First-principles data

- BiPd4La2As3 in P-4m2: r²SCAN energy above hull 80 meV/atom, cohesive energy 4.42 eV/atom, states at Fermi level 0.59 per eV per atom, unenhanced Sommerfeld coefficient 13.9 mJ/(mol K²), density 9.01 g/cm³, formation energy with spin-orbit coupling -0.893 eV/atom
- RuTi2Mg3 in P4/mmm, in the Mg3Sc2Ru lattice: PBEsol+DMFT electronic heat capacity coefficient γ 17.910 mJ/(mol K²)
- Ga4Zn4Mg3 in Immm: r²SCAN energy above hull 54 meV/atom, cohesive energy 2.11 eV/atom, states at Fermi level 0.25 per eV per atom, unenhanced Sommerfeld coefficient 6.6 mJ/(mol K²), density 5.35 g/cm³
- Mn2Al in Fmmm: PBEsol+DMFT electronic heat capacity coefficient γ 9.042 mJ/(mol K²)